Calculated properties

Within DFT (r2SCAN), tetragonal lanthanum cobalt iridium arsenide La2CoIr3As4 (P-4m2, tetragonal) is found to have an average Bader volume per La atom of 20.4 Å³, an average Bader volume per Co atom of 13.8 Å³, an average Bader volume per Ir atom of 20.8 Å³ and an average Bader volume per As atom of 17.1 Å³.